First-principles data

Calculations on gamma-gallium monoselenide (R3m, No. 160) with r2SCAN+D3(BJ) yield a volume of the unit cell (hexagonal axes) of 294.1 Å³ and a number of formula units Z of 6.

With PET-MAD-S 1.6 (machine-learned potential), we obtain for trigonal ordered Cd0.5Hg0.5Se (P3m1, No. 156) a cell volume (4 atoms) of 117.3 Å³.